- orthorhombic Ru₃NiAl₄ (Cmmm, no. 65), -0.8% [001] uniaxial strain: PBEsol+DMFT electronic heat capacity coefficient γ 8.952 mJ/(mol K²)